- K2RbTeH (P4/mmm), Bi_Te defect, 1 in 8: PBEsol+D3(BJ) (remark: doubtful: it includes the strain energy of another functional's geometry) substitution energy 2.68 eV